{"compound": "Sc5Sb4Te", "space_group": "Immm, No. 71", "method": "r2SCAN+rVV10", "nearest neighbours (Sc–Sb) [Å]": 2.88, "nearest neighbours (Sc–Te) [Å]": 2.93}
{"compound": "CdAc2K3O6", "space_group": "C2/m, No. 12", "method": "DFT-r2SCAN", "net spin moment (with spin-orbit coupling) [μB per formula unit]": 0.84}
{"compound": "Tl2CaHfO6", "space_group": "R3", "method": "DFT-r2SCAN", "mean Bader charge (Tl) [e]": 1.57, "mean Bader charge (Ca) [e]": 1.61, "mean Bader charge (Hf) [e]": 2.71, "mean Bader charge (O) [e]": -1.24}
{"compound": "FeAs", "space_group": "I41md, No. 109", "method": "r2SCAN+rVV10", "reflectance at 589 nm [%]": 52.11, "refractive index at 589 nm": 3.031, "extinction coefficient at 589 nm": 3.011, "refractive index at 193 nm": 1.315, "extinction coefficient at 193 nm": 2.530}